ordered In$_{0.4}$Al$_{0.6}$N (space group R$\bar{3}$m) was studied in hybrid DFT (HSE06), where its computed smallest valence-to-conduction band gap at the same k-point equals 3.624 eV.

TlSeO2F (space group P21/m) was studied in hybrid DFT (HSE06), where its computed smallest valence-to-conduction band gap at the same k-point equals 3.965 eV.

Within r2SCAN+rVV10, PdPtSe$_2$O$_6$ (space group P$\bar{1}$) is found to have a computed smallest valence-to-conduction band gap at the same k-point of 1.584 eV.

ScGaAl2N4 (space group Cmmm) (at 8 GPa) was studied in WC, where its computed smallest valence-to-conduction band gap at the same k-point equals 2.205 eV.